* MgO, H interstitial paired with a H interstitial (H(i)–H(i)): HSE06 (remark: shallow levels aren't counted) highest stable charge 2 e, lowest stable charge -2 e